First-principles data

Calculations on rhombohedral NbNi4Al3 (R-3m) with DFT (r2SCAN) yield an elastic constant C11 of 293 GPa, an elastic constant C12 of 121 GPa, an elastic constant C13 of 134 GPa, an elastic constant C33 of 291 GPa, an elastic constant C44 of 61.8 GPa and an elastic constant C14 of -37.4 GPa.
Calculations on In2Te3 (Imm2) with r2SCAN and r2SCAN+rVV10 yield an ε(0) of 12.8. As measured, In2Te3 (F-43m) has a static permittivity of 16 (298 K).